{"formula": "(110)-oriented K2CuP surface", "sg": "Cmcm", "case": "slab: large", "xc": "the study of adsorption in HSE06 (starting from r2SCAN's structures)", "remark": "at this coverage", "adsorption energy of H by HSE06 [eV]": -0.02}